Simulation summary

Formula & Symmetry & System & Theory & Remark & Result \\
\hline
TiGaIn3Fe6MnO18 & P3, #143 & - & r²SCAN+U & - & atomic volume 11 A^3/atom \\
Ag2SrSbAs & P4/nmm, #129 & (100)-oriented surface, 9.2 Å thick film & DFT-PBEsol & - & electron work function 4.3 eV \\
tetragonal zirconium dioxide & - & substitutional S on the O site (S_{O}), optimal growth conditions for forming the defect & r²SCAN with HSE06 band edges & further charges may be stable & formation energy (charge +4, Fermi level at VBM) -6.42 eV; formation energy (charge +3, Fermi level at VBM) -3.65 eV; formation energy (charge +1, Fermi level at VBM) 1.25 eV; formation energy (charge 0, Fermi level at VBM) 2.83 eV \\
Ra3PoSe2 & P-3m1, #164 & - & r²SCAN+rVV10 & - & average electron effective mass 0.42 m0 \\
Sn2Pd2Rh4B & I4/mmm, #139 & - & DFT-r2SCAN & - & crystallographic density D_x 11 g cm⁻³ \\
Ru5Ir3 & Pmm2 & - & DFT-r2SCAN & - & average volume of ruthenium atoms by Bader partitioning 13.2 Å3; average volume of iridium atoms by Bader partitioning 14.6 Å3 \\
ScNaGe2O6 pyroxene & - & electrons as charge carriers & r²SCAN with spin–orbit coupling & - & Seebeck coefficient at 300 K and a carrier concentration of 1e+18 cm⁻³ -402 μV K⁻¹; Seebeck coefficient at 300 K and a carrier concentration of 1e+19 cm⁻³ -212 μV K⁻¹; Seebeck coefficient at 300 K and a carrier concentration of 1e+20 cm⁻³ -68 μV K⁻¹ \\
Ga2CuY3 & Pnma, #62 & - & DFT-r2SCAN & - & net magnetic moment μ 0.1 μ_B/atom \\
RuMn3Sr8O16 & I4/mmm, #139 & - & r²SCAN+U & - & net magnetic moment μ 0.0 μ_B/atom \\
Ga2Si2O7 & P21/c, #14 & substitutional Al on the Ga site (Al_{Ga}), 1 of 8 replaced & MACE-MPA-0 (machine-learned potential) & - & substitutional energy -2.9 eV \\
Mo13Se25 & R3, #146 & - & DFT-r2SCAN & - & shear modulus 23 GPa; Young's modulus 56 GPa \\
Cu2KAsBr6 & R-3, #148 & - & r²SCAN+rVV10 & - & m_h* (ab plane) 3.8 m0 \\
ScAg5Se4 & C2/m, #12 & - & DFT-r2SCAN & - & absorption cross section per unit volume of a small sphere in water from 400 to 700 nm 11 μm²/μm³; absorption cross section per unit volume of a small sphere in water from 700 to 1350 nm 2.9 μm²/μm³ \\
AlNaMg2Te4 & I-42m, #121 & lattice fixed to that of Mg2AgAlTe4 & DFT-PBEsol & - & lowest Γ-point phonon frequency excluding acoustic modes (imaginary reported as negative) 18.94 cm^-1; one-third of the trace of the high-frequency dielectric tensor 5.693; n_∞ (orientational average) 2.386; optical birefringence (extraordinary minus ordinary) 0.073 \\
AlNi3U2 & P63/mmc, #194 & (10-10)-oriented surface, 13.4 Å thick film & DFT-PBEsol & - & mean nearest-neighbour distance 2.478 Å; separation of the film's two opposite outermost atomic planes 11.92 Å; closest atom–atom distance 2.362 Å \\
Fe2SrBaC6 & Fm-3m, #225 & lattice fixed to that of BaSrFe2O6 & DFT-r2SCAN & - & calculated E_g 0.0 eV \\
TaLuN2 & P63/mmc, #194 & - & SevenNet-0 (machine-learned potential) & without LO-TO splitting & highest-frequency Γ mode without LO–TO splitting 629 cm^-1 \\
TiSn2Se6 & C2/m & - & rVV10 & - & lowest Γ-point phonon frequency excluding acoustic modes (imaginary reported as negative) -92.65 cm^-1 \\
ZrCa2Si4O12 & P21/m, #11 & - & DFT-r2SCAN & - & E_above_hull 12 meV/atom; cohesive energy (E_coh) 6.57 eV/atom; crystallographic density D_x 3.09 g cm⁻³ \\
Ag4SbSe & P4/mmm, #123 & - & DFT-r2SCAN & - & average volume of silver atoms by Bader partitioning 20.9 Å3; average volume of antimony atoms by Bader partitioning 25.9 Å3; average volume of selenium atoms by Bader partitioning 24.5 Å3 \\
HgAg2SiTeSe3 & Cm, #8 & - & r²SCAN+rVV10 & - & average electron effective mass 0.12 m0 \\
Sn2GeSi5 & Cmm2, #35 & - & DFT (LDA) & doubtful: the gap is so narrow that the bands may be inverted & average electron effective mass 0.64 m0 \\
I41/amd Sn(101) on P63/mmc YSF(0001) & - & - & r²SCAN+rVV10 & - & minimum atom–atom distance between film and substrate 2.62 Å; interface dipole -0.296 eV \\
KFr3Br4 & Cmmm, #65 & uniaxial strain ∥ [010]: -1.5% & rSCAN & - & average electron effective mass 0.36 m0 \\